Q: What does rVV10 give for Pb₄Te₂BrCl₃ in Cm, no. 8?
A: The bulk modulus is 25 GPa.

Task: estimate the PET-MAD-S 1.6 (machine-learned potential) result for Cs2SnClBr5 in I4mm.
Answer: elastic constant C44 8.10 GPa, Poisson's ratio (Hill average) 0.261, longitudinal speed of sound in a polycrystal 2.168 km/s, transverse speed of sound in a polycrystal 1.232 km/s and elastic Debye temperature 123.7 K